Simulation summary

Ga3Hf4Lu2N3 (310) (Cmcm, no. 63) | r²SCAN | surface energy 1.62 J/m2
WNb4Si3 (101) (I4/mcm, no. 140), 4.5 Å thick | GGA-PBEsol | surface energy 2.53 J/m2
cotunnite-type SrH2 (Pnma), (101) surface, ending in SrH over H | r²SCAN | surface energy 0.68 J/m2
CrTa2O6 (P42/mnm), (001) surface, ending in half a plane of CrO2 over TaO2 | r²SCAN | surface energy 1.54 J/m2
fluorite-type Ga2Pt (110) (Fm-3m, no. 225), a half layer of Ga2Pt termination above Ga2Pt | r²SCAN | surface energy 1.15 J/m2
In3Ga2As4Sb (R3m), (11-20) surface, 4.2 Å film | r²SCAN | surface energy 0.40 J/m2
Y4ZnAl3 (P4/mmm), (110) surface, 10.0 Å film | PET-OMAD-S (machine-learned potential) | surface energy 1.12 J/m2
Sn2Ca2S5 (100) (Cmc2_1, no. 36), Sn2Ca2S5 termination above Sn2Ca2S5 | r2SCAN+rVV10 | surface energy 0.75 J/m2
Na3TeF (110) (Pm-3m, no. 221) | r²SCAN | surface energy 0.46 J/m2
Lu3Mg2GaGe2O12 (P1), (001) surface | r²SCAN (remark: may be polar) | surface energy 1.56 J/m2
Sr2BN2Cl (100) (Pnma, no. 62), Cl termination above Sr | r²SCAN | surface energy 0.35 J/m2
PdFe2 (103) (Immm, no. 71) | r²SCAN | surface energy 1.98 J/m2
CaSr5Se6 (131) (C2/m, no. 12), CaSr5Se6 termination above CaSr5Se6 | r2SCAN+rVV10 | surface energy 0.52 J/m2
B20 RuSi (100) | r²SCAN | surface energy 2.27 J/m2
W10O29 (P2/m), (001) surface, ending in O over O, WO, O, O, W, O and O | r²SCAN | surface energy 1.10 J/m2
W5Nb (110) (Cmmm, no. 65) | r2SCAN+rVV10 | surface energy 4.01 J/m2